1. chalcopyrite MgSiP₂: PBEsol, with HSE06's band energies acoustic-phonon share of the inverse hole mobility 1/μ_h (nearest 5%) 10 %, momentum relaxation time τ_m for holes 78 fs, mobility of holes in the c direction for tetragonal, trigonal or hexagonal symmetry 350 cm²/(V s), hole mobility along the highest-mobility axis (full matrix elements) 350 cm²/(V s), magnitude of the thermoelectric power α for hole doping of 10¹⁸ cm⁻³ within that model 350 μV K⁻¹, hole DOS effective mass from the HSE06 band structure 0.47 m_0